Calculated properties

(NO2)2Zr4(NO3)(PO4)2(OH)F10 in P1; HSEsol; net magnetic moment 0.00 μB per formula unit
gold iron oxide (AuFeO2) in R-3m; r2SCAN meta-GGA (remark: other calculations of this phase find no net moment); net magnetic moment 4.97 μB per formula unit
normal spinel Mg2SnO4 in Fd-3m; r2SCAN meta-GGA; net magnetic moment 0.00 μB per formula unit
intermetallic ScNiGa2 in Cmcm; r2SCAN meta-GGA; net magnetic moment 0.00 μB per formula unit
Td-tungsten ditelluride; revPBE+D3; net magnetic moment 0.00 μB per formula unit
CsInI4 in F222; DFT (PBE); net magnetic moment 0.00 μB per formula unit
vanadium ruthenium germanide (VRu4Ge3) in I4/mmm; DFT-LDA (remark: other calculations of this phase find no net moment); net magnetic moment 0.73 μB per formula unit
CeMnIrSi2 in I-4m2; r2SCAN meta-GGA; net magnetic moment 0.00 μB per formula unit
intermetallic La2Cr2Fe15 in R-3m; DFT (PBE) (remark: another spin order may be lower); net magnetic moment 27.32 μB per formula unit
InAl15C4O16 in Pm; r2SCAN meta-GGA; net magnetic moment 0.00 μB per formula unit
titanium manganese carbide (Ti15MnC8) in R3m; DFT (PBEsol) (remark: the magnetic order is undecided); net magnetic moment 1.85 μB per formula unit
intermetallic Fe2PtPd in Pmmm; DFT (PBEsol) (remark: another spin order may be lower); net magnetic moment 6.47 μB per formula unit
yttrium scandium sulfide (YScS2) in R-3m; r2SCAN meta-GGA; net magnetic moment 0.00 μB per formula unit
Ba2FeNbO6 in I4/mmm; DFT (PBE) (remark: another spin order may be lower); net magnetic moment 5.00 μB per formula unit
Ba3MnSb2O6 in P-3m1; HSE06 hybrid DFT (remark: other calculations of this phase find no net moment); net magnetic moment 4.55 μB per formula unit
yttrium gallium sulfide (Y5GaS4) in I4/m; r2SCAN meta-GGA; net magnetic moment 0.00 μB per formula unit
C16H8N4Se in P21; r²SCAN+D4; net magnetic moment 0.00 μB per formula unit
skutterudite Co2Ge3S3 in R-3; r2SCAN meta-GGA; net magnetic moment 0.00 μB per formula unit
Ba2Zn2Ge in C2/m; r2SCAN meta-GGA; net magnetic moment 0.18 μB per formula unit
lithium palladium chromium oxide (Li4PdCrO6) in C2; r²SCAN+rVV10 (remark: the magnetic order is undecided); net magnetic moment 2.00 μB per formula unit
potassium tetrahydridozincate in P21/m; r²SCAN+rVV10; net magnetic moment 0.00 μB per formula unit
intermetallic FeAl12 in Im-3; r2SCAN meta-GGA; net magnetic moment 0.00 μB per formula unit
intermetallic Rh3Pt2Cu in C2/m; r2SCAN meta-GGA; net magnetic moment 2.36 μB per formula unit
gadolinium nickel boride (GdNi3B2) in P6/mmm; r2SCAN meta-GGA; net magnetic moment 7.8 μB per formula unit
VOF in P21; r2SCAN meta-GGA (remark: other calculations of this phase find no net moment); net magnetic moment 2.00 μB per formula unit
strontium copper phosphide (SrCu2P4) in I4/mmm; DFT (PBE); net magnetic moment 0.00 μB per formula unit
CaLaFeMoO6 in Pc; r²SCAN+U; net magnetic moment 3.0 μB per formula unit
NaV2HS2 in P4/mmm; r²SCAN+rVV10; net magnetic moment 0.00 μB per formula unit
K3I2Br in P-3m1; r2SCAN meta-GGA; net magnetic moment 0.00 μB per formula unit
MnV2As2O10 in Fdd2; PBE+U (remark: another spin order may be lower); net magnetic moment 7.01 μB per formula unit
barium lanthanum zinc sulfide (BaLa2ZnS5) in I4/mcm; r2SCAN meta-GGA; net magnetic moment 0.00 μB per formula unit
FePt in Pm-3m; r2SCAN meta-GGA (remark: not the ground state); net magnetic moment 3.60 μB per formula unit